Simulation summary

Q: What does r2SCAN meta-GGA give for tetragonal PtZnGe (P4/nmm, No. 129)?
A: The width of the hyperbolic region is 0.00 eV and the mean interband ε″ (800–2500 nm) is 43.

Q: What does r2SCAN meta-GGA give for orthorhombic Na2Ba3Pd (Cmmm, No. 65)?
A: The width of the hyperbolic region is 0.00 eV and the mean interband ε″ (800–2500 nm) is 23.

Q: What does r2SCAN meta-GGA give for orthorhombic SrRh2Zn3 (Cmcm, No. 63)?
A: The width of the hyperbolic region is 0.00 eV and the mean interband ε″ (800–2500 nm) is 35.

Task: estimate the r2SCAN meta-GGA result for tetragonal Mn2CuAl3 (P4/mmm, No. 123).
Answer: width of the hyperbolic region 0.00 eV and mean interband ε″ (800–2500 nm) 44

Task: estimate the r2SCAN meta-GGA result for Pd5AuIn3 (P63/mcm).
Answer: width of the hyperbolic region 0.00 eV and mean interband ε″ (800–2500 nm) 36

Task: estimate the r2SCAN meta-GGA result for rhombohedral SrPt2Ga (R-3m, No. 166).
Answer: width of the hyperbolic region 0.00 eV and mean interband ε″ (800–2500 nm) 38

Q: What does r2SCAN meta-GGA give for tetragonal Cu4Zn8In (I4/mmm, No. 139)?
A: The width of the hyperbolic region is 0.00 eV and the mean interband ε″ (800–2500 nm) is 88.

Q: What does r2SCAN meta-GGA give for tetragonal Mg2GaBi (P4/mmm, No. 123)?
A: The width of the hyperbolic region is 0.00 eV and the mean interband ε″ (800–2500 nm) is 44.

Q: What does r2SCAN meta-GGA give for tetragonal Sc5ZnAl4 (P4/mmm, No. 123)?
A: The width of the hyperbolic region is 0.00 eV and the mean interband ε″ (800–2500 nm) is 19.

Q: What does r2SCAN meta-GGA give for tetragonal Ca5Pd4Ag (P4/mmm, No. 123)?
A: The width of the hyperbolic region is 0.00 eV and the mean interband ε″ (800–2500 nm) is 41.

Task: estimate the r2SCAN meta-GGA result for orthorhombic YRhPd4 (Cmmm, No. 65).
Answer: width of the hyperbolic region 0.00 eV and mean interband ε″ (800–2500 nm) 42

Task: estimate the r2SCAN meta-GGA result for orthorhombic Ca8Rh3Au2 (Cmmm, No. 65).
Answer: width of the hyperbolic region 0.00 eV and mean interband ε″ (800–2500 nm) 36

Q: What does r2SCAN meta-GGA give for monoclinic BaRh3As2 (C2/m, No. 12)?
A: The width of the hyperbolic region is 0.00 eV and the mean interband ε″ (800–2500 nm) is 36.

Q: What does r2SCAN meta-GGA give for tetragonal CaCu3Ga4 (P4/mmm, No. 123)?
A: The width of the hyperbolic region is 0.00 eV and the mean interband ε″ (800–2500 nm) is 41.

Q: What does r2SCAN meta-GGA give for HfZrAuN (Cmcm)?
A: The width of the hyperbolic region is 0.00 eV and the mean interband ε″ (800–2500 nm) is 32.

Q: What does r2SCAN meta-GGA give for tetragonal MgPd2In (P4/mmm, No. 123)?
A: The width of the hyperbolic region is 0.00 eV and the mean interband ε″ (800–2500 nm) is 5.5.

Task: estimate the r2SCAN meta-GGA result for orthorhombic Ni2ZnIn2 (Immm, No. 71).
Answer: width of the hyperbolic region 0.00 eV and mean interband ε″ (800–2500 nm) 17

Q: What does r2SCAN meta-GGA give for orthorhombic Y6RhAu5 (Immm, No. 71)?
A: The width of the hyperbolic region is 0.00 eV and the mean interband ε″ (800–2500 nm) is 23.

Task: estimate the r2SCAN meta-GGA result for tetragonal Zr6IrPd (I4/mmm, No. 139).
Answer: width of the hyperbolic region 0.00 eV and mean interband ε″ (800–2500 nm) 54

Q: What does r2SCAN meta-GGA give for tetragonal CaPt2GaSn (P4/nmm, No. 129)?
A: The width of the hyperbolic region is 0.00 eV and the mean interband ε″ (800–2500 nm) is 39.

Q: What does r2SCAN meta-GGA give for tetragonal LaPd2SnSb (P4/nmm, No. 129)?
A: The width of the hyperbolic region is 0.00 eV and the mean interband ε″ (800–2500 nm) is 24.

Task: estimate the r2SCAN meta-GGA result for tetragonal ordered CaIn0.2Ga0.8 (P4/mmm, No. 123).
Answer: width of the hyperbolic region 0.00 eV and mean interband ε″ (800–2500 nm) 15

Task: estimate the r2SCAN meta-GGA result for hexagonal Mg14ZnGa (P-6m2, No. 187).
Answer: width of the hyperbolic region 0.00 eV and mean interband ε″ (800–2500 nm) 89

Task: estimate the r²SCAN+rVV10 result for rhombohedral BaSrPtSi (R3m, No. 160).
Answer: width of the hyperbolic region 0.00 eV and mean interband ε″ (800–2500 nm) 27

Task: estimate the r2SCAN meta-GGA result for orthorhombic ScHf7 (Immm, No. 71).
Answer: width of the hyperbolic region 0.00 eV and mean interband ε″ (800–2500 nm) 46

Task: estimate the r2SCAN meta-GGA result for Sr2Ni5Zn5 (Pmmm).
Answer: width of the hyperbolic region 0.00 eV and mean interband ε″ (800–2500 nm) 35

Q: What does r2SCAN meta-GGA give for Ni5CuB2 (Immm)?
A: The width of the hyperbolic region is 0.00 eV and the mean interband ε″ (800–2500 nm) is 43.

Task: estimate the r2SCAN meta-GGA result for hexagonal CaPt2Cu3 (P6/mmm, No. 191).
Answer: width of the hyperbolic region 0.00 eV and mean interband ε″ (800–2500 nm) 32

Task: estimate the r2SCAN meta-GGA result for α-ThSi2-type lanthanum digermanide.
Answer: width of the hyperbolic region 0.00 eV and mean interband ε″ (800–2500 nm) 42

Task: estimate the r2SCAN meta-GGA result for tetragonal HfPd14Cu (P4/mmm, No. 123).
Answer: width of the hyperbolic region 0.00 eV and mean interband ε″ (800–2500 nm) 55

Q: What does r2SCAN meta-GGA give for tetragonal Ba2Mg3In5 (P-4m2, No. 115)?
A: The width of the hyperbolic region is 0.00 eV and the mean interband ε″ (800–2500 nm) is 21.

Q: What does r2SCAN meta-GGA give for tetragonal ordered YIn0.8Ga0.2 (P4/mmm, No. 123)?
A: The width of the hyperbolic region is 0.00 eV and the mean interband ε″ (800–2500 nm) is 33.